First-principles data

| crystal | symmetry | method | unit cell volume (Z = 4) [Å³] |
|---|---|---|---|
| Mn₄P₂O₉ | Pnma | r2SCAN | 769.3 |